First-principles data

## Gd3N2S (P-3m1, #164)
r²SCAN results
electrons per atom (filled shells, S 3p): 4.6
band centre from the Fermi level (filled shells, S 3p): -4.71 eV